Task: estimate the r²SCAN result for triclinic CuWO$_{4}$.
Answer: rigidity modulus 57.1 GPa, modulus of elasticity 148 GPa, transverse contraction ratio 0.29, calculated density 7.74 g/cm^3, bulk modulus (K) 86.8 GPa and A$_{U}$ 2.3
As measured, CuWO4 (P-1) has a density of 7.5 g/cm³ (298 K) and a bulk modulus of 139 GPa.

Task: estimate the r²SCAN+rVV10 result for Sn2H3CPO3Cl2 (P-1).
Answer: rigidity modulus 12 GPa and modulus of elasticity 29 GPa